We ran G0W0+BSE on RuO₄ (C2/c, No. 15) (at a pressure of 3 GPa) and found that its energy of the lowest bright exciton is 3.966 eV.